Sc5Ru4Ga (P4/mmm); r2SCAN; interband ε_2 averaged over 800–2500 nm 17